According to PET-OMat-S+D3(BJ) (machine-learned potential), zinc-blende boron phosphide has a conventional cell volume of 91.24 Å³, a number of atoms in the cell of 8 and a volume per atom of 11.40 Å³.

At the PBEsol level, rhombohedral perovskite potassium niobate shows a cell volume (hexagonal axes, 15 atoms) of 192.7 Å³.

At the PBEsol level, titanium(III) sulfide (No. 167) shows a volume of the conventional unit cell (hexagonal axes) of 515.1 Å³ and a number of formula units Z of 6.

According to RPBE, wurtzite InAs (P63mc) has a unit cell volume of 121.5 Å³, a number of formula units Z of 2 and a volume per atom of 30.37 Å³.

According to PBE, MgZnSi2N4 (No. 4) has a cell volume V (16 atoms) of 171.2 Å³ and a volume per atom of 10.70 Å³.

At the r2SCAN level, ZnAl2B6 (No. 194) shows a unit-cell volume (18 atoms) of 155.4 Å³ and a volume per atom of 8.633 Å³.

At the r2SCAN level, BeMn3O4 (No. 215) shows a unit cell volume of 87.36 Å³ and a number of atoms in the cell of 8.

At the HSE06 level, AlIn3N2PAs (Cm) shows a unit cell volume (16 atoms) of 310.3 Å³.

At the LDA level, MgHgTe2 (No. 31) shows a volume of the conventional unit cell of 266.2 Å³ and a number of atoms in the cell of 8.

According to PBEsol, Cs2NbO3F (No. 107) has a conventional cell volume of 253.9 Å³ and a number of formula units Z of 2.

At the HSE06 level, Pd2Si5GeP4 (No. 1) shows a conventional cell volume of 206.8 Å³ and a number of formula units Z of 1.

According to r2SCAN, Hg2BeTe3 (No. 36) has a unit cell volume of 729.6 Å³ and a number of formula units Z of 4.

At the r²SCAN+D4+SOC level, BiAsTe3 (No. 12) shows a unit cell volume (20 atoms) of 646.9 Å³.

According to Stillinger-Weber (force field), Hg2Cd3Se5 (No. 160) has a cell volume (hexagonal axes) of 836.1 Å³, a number of atoms in the cell of 30 and a volume per atom of 27.87 Å³.

At the PBE0 level, Na2AlSn(PO4)3 (No. 9) shows a unit-cell volume (Z = 4) of 926.4 Å³ and a volume per atom of 12.19 Å³.

At the PBE level, AgCuSn2 (No. 164) shows a unit cell volume of 86.56 Å³ and a number of atoms in the cell of 4.

At the r2SCAN level, VMnNi2Sb2 (No. 216) shows a unit cell volume (Z = 16) of 1626 Å³ and a volume per atom of 16.94 Å³.

At the PBE+D3(BJ) level, Li2C3 (C2/m) shows a unit-cell volume of 182.6 Å³ and a number of atoms in the cell of 20.

At the PBE+D3(BJ) level, Sb2Se2Te (No. 160) shows a cell volume V (hexagonal axes) of 417.8 Å³, a number of formula units Z of 3 and a volume per atom of 27.85 Å³.

At the SCAN level, TaW3Si8 (Pmmm) shows a unit cell volume of 162.3 Å³, a number of atoms in the cell of 12 and a volume per atom of 13.53 Å³.

According to PBEsol, wurtzite zinc telluride has a unit cell volume (Z = 2) of 112.0 Å³.

At the PET-OMAD-S (machine-learned potential) level, β-tungsten monoboride (No. 63) shows a unit cell volume of 82.29 Å³ and a number of atoms in the cell of 8.

At the PET-OMat-S (machine-learned potential) level, Pt2NiAl3 (No. 123) shows a unit-cell volume (Z = 1) of 83.05 Å³.

According to MACE-MPA-0 (machine-learned potential), CoPt6In (No. 123) (remark: not the ground state) has a conventional cell volume (Z = 1) of 125.1 Å³.